DFT results

Formula	Symmetry	Theory	Result
t-ZrO2	-	r²SCAN	volume of the unit cell 67.85 Å³; number of formula units Z 2
Pb5HgTe6	C2/m	GFN1-xTB (tight binding)	volume of the conventional unit cell 712.7 Å³; number of formula units Z 2; volume per atom 29.70 Å³
D03 FeCo3	-	MEAM (force field)	unit-cell volume 180.6 Å³; number of atoms in the cell 16
Ti3NbNi2Al6	P2/m	GGA-PBEsol	unit-cell volume 175.1 Å³; number of atoms in the cell 12
MnCl	I4/mmm	r²SCAN+U+rVV10	unit cell volume 177.1 Å³; number of atoms in the cell 8
Zr4GaGe7	I-4m2	r²SCAN	conventional cell volume 435.1 Å³; number of formula units Z 2
Cu2NiMnO4	C2/c	r²SCAN	cell volume (Z = 4) 338.9 Å³
double perovskite Sr2CoNbO6	Fm-3m	HSE	unit cell volume (40 atoms) 464.8 Å³; volume per atom 11.62 Å³